Calculated properties

1. ZrOS (P213), interstitial Zr: HSE06 transition level ε(0/+) measured from the VBM 2.92 eV, transition level ε(0/+) measured down from the CBM 0.62 eV